Calculated properties

When zirconium vanadium iodide (ZrVI6) (P-31m, #162) is calculated with PET-OMat-S+D3(BJ) (machine-learned potential) (remark: not the ground state), the volume of the unit cell (8 atoms) is 286.3 Å³.

When intermetallic FeRhCu (P4/nmm, #129) is calculated with MACE-MPA-0 (machine-learned potential), the volume of the unit cell is 77.99 Å³ and the number of formula units Z is 2.